{"formula": "Nb2Ta2Ti4W", "sg": "P-1", "xc": "r2SCAN meta-GGA", "N(E_F) including spin-orbit coupling [per eV per atom]": 1.37, "cohesion energy calculated with SO coupling [eV atom⁻¹]": 5.96}
{"formula": "Cu2F9Tl3Zn", "sg": "P-3m1", "xc": "r2SCAN meta-GGA", "N(E_F) including spin-orbit coupling [per eV per atom]": 0.11}
{"formula": "O12Rb2Te3Y", "sg": "R-3m", "xc": "r2SCAN meta-GGA", "N(E_F) including spin-orbit coupling [per eV per atom]": 0.33}
{"formula": "Au3NiTi8", "sg": "P4/mmm", "xc": "r2SCAN meta-GGA", "N(E_F) including spin-orbit coupling [per eV per atom]": 0.49}
{"formula": "Ta2Se2S", "sg": "P21/m", "xc": "r2SCAN meta-GGA", "N(E_F) including spin-orbit coupling [per eV per atom]": 0.35}
{"formula": "HgZnSn2Sb4", "sg": "I-4", "xc": "r2SCAN+rVV10", "N(E_F) including spin-orbit coupling [per eV per atom]": 0.00}
{"formula": "Cl10LiNb2OTe4", "sg": "P1", "xc": "r2SCAN+rVV10", "N(E_F) including spin-orbit coupling [per eV per atom]": 0.30}
{"formula": "AuCoNb2", "sg": "P4/mmm", "xc": "r2SCAN meta-GGA", "N(E_F) including spin-orbit coupling [per eV per atom]": 0.74}